Calculated properties

MACE-MPA-0 (machine-learned potential) run on ZrRuFeAl [F-43m, cubic] finished: cell volume V (16 atoms) = 240.8 Å³
HSE run on Cu3Rh2Pt [P3m1] finished: cell volume V = 79.22 Å³, number of formula units Z = 1, volume per atom = 13.20 Å³